crystal & symmetry & method & result \\
\hline
Mg$_3$CuAl$_3$Ge$_2$ & P-62m, #189 & r2SCAN & energy above the convex hull 60 meV/atom; cohesive energy (E$_{coh}$) 3.25 eV atom⁻¹; D(E$_F$) 0.30 per eV per atom; bare Sommerfeld coefficient 6.39 mJ/(mol K²); density ρ 3.88 g/cc \\
RhAu$_2$Ga$_8$ & C2/m, #12 & r2SCAN & energy above the convex hull 99 meV/atom; cohesive energy (E$_{coh}$) 3.37 eV atom⁻¹; D(E$_F$) 0.32 per eV per atom; bare Sommerfeld coefficient 8.1 mJ/(mol K²); density ρ 9.06 g/cc; formation energy with SOC -0.202 eV atom⁻¹ \\